DFT results

| Crystal | Space group | System | Theory | Result | experiment |
|---|---|---|---|---|---|
| CsLi2As | R-3m, No. 166 | - | PET-MAD-S 1.6 (machine-learned potential) | lowest ω_opt(Γ) (< 0 if imaginary) 37.19 cm-1 | - |
| Hg2P3Cl | C2/c, No. 15 | evaluated at temperature T = 300 K | r²SCAN | lattice thermal conductivity κL in the a direction 1.8 W m⁻¹ K⁻¹; lattice thermal conductivity along [010] 1.5 W m⁻¹ K⁻¹; lattice thermal conductivity κl in the c direction 1.6 W m⁻¹ K⁻¹ | - |
| CaY5Ag6 | Cmmm | - | r²SCAN | mean Bader charge on calcium atoms 1.33 e; mean Bader charge on yttrium atoms 1.59 e; mean Bader charge on silver atoms -1.55 e | - |
| Mg3Y3Au2Cu | P-62m | (10-10) surface, 13.0 Å film | r²SCAN | surface energy per unit area 1.3 J/m² | - |
| Ti2PtN | R-3m, No. 166 | - | r²SCAN | electronic density of states at the Fermi level N(EF) 0.52 per eV per atom | - |
| Ca3Pd | Cmcm, No. 63 | - | r²SCAN | electronic density of states at the Fermi level N(EF) 0.54 per eV per atom | - |
| wurtz-stannite Li2CdSnS4 | - | - | r2SCAN shifted to the HSE06 gap | direct-transition absorption onset at α = 1 × 10⁴ cm⁻¹ 3.11 eV; computed E_onset − Eg 0.04 eV; direct-transition absorption onset at α = 10 × 10⁴ cm⁻¹ 3.84 eV; α_dir(589 nm) 0.00 per μm; photovoltaic efficiency limit of a 0.5 μm film from direct optical transitions 3.4 % | - |
| K2CuCl3 | Pnma | - | HSE | computed band-gap energy 4.1 eV | - |
| Ba8As5F | I-4, No. 82 | - | r2SCAN+rVV10 | density-of-states mass of conduction electrons 0.56 m₀; effective density of states in the conduction band at 300 K 1e+19 cm^-3; energy separation to the next conduction band 0.20 eV; effective hole mass 0.84 m₀; mh* (DOS) 2.0 m₀; VB effective density of states at 300 K 7e+19 cm^-3 | - |
| ScSe | P63/mmc | spin-orbit: if heavy | r²SCAN | phonon-limited resistivity along the most conductive direction at 300 K 54.09 uOhm cm; ratio of the largest to the smallest principal resistivity 2.39; phonon contribution to the resistivity at 77 K from Ziman's formula with the r2SCAN functional and any spin-orbit coupling (SOC) correction 9.57 uOhm cm; relative increase in electron-phonon resistivity with temperature at 300 K in r²SCAN (spin-orbit correction included, if any) 0.367 % per K; Drude relaxation time at 300 K (r2SCAN, with any spin-orbit correction) 11.5 fs; unscreened free-carrier plasma energy (r2SCAN meta-GGA, any SOC correction included) 2.51 eV | - |
| Mn2PtO6 | P321, No. 150 | - | r2SCAN+U shifted to the HSE06 gap | zero-frequency electronic refractive index 3.12; high-frequency dielectric constant ε∞ 9.75; 589 nm refractive index 4.00; long-wavelength Δn 0.082; optical anisotropy Δn (589 nm) 0.203; direct-transition absorption onset at α = 1 × 10⁴ cm⁻¹ 1.75 eV | - |
| KNiAs | C2/m, No. 12 | - | r2SCAN+rVV10 | size of the Ni NMR quadrupolar coupling CQ 15.0 MHz; highest ν_NQR(Ni) 7.67 MHz; zz component of the As electric-field-gradient tensor in its principal axis system 10.6 ×10²¹ V/m²; (Vxx − Vyy)/Vzz at the As site 0.90; size of the As NMR quadrupolar coupling CQ 79.9 MHz; highest ν_NQR(As) 45.0 MHz | - |
| BaAg2SnSe2S2 | C2, No. 5 | - | r2SCAN+rVV10 and r2SCAN | electron polaron coupling constant α 1.00; Eb (electron polaron) 20 meV; electron polaron mass 0.33 m₀; Fröhlich polaron coupling constant for holes 1.20; binding energy of the hole polaron 24 meV; polaron-renormalized hole effective mass 0.51 m₀ | - |
| BiO(NO3) | Pcca, No. 54 | - | optB86b-vdW | D_calc 6.30 g/cm³; E_compound − E_competing phases -33 meV/atom | BiO(NO3) (phase not stated): density 4.93 g/cm³ (298 K) |
| HfZrO4 | P2/c, No. 13 | - | HSE | computed min. direct gap 5.87 eV | - |
| YCo4Ga | F-43m, No. 216 | uniaxial strain ∥ [001]: -3% | PET-OMat-S (machine-learned potential) | lowest ω_opt(Γ) (< 0 if imaginary) 104.3 cm-1 | - |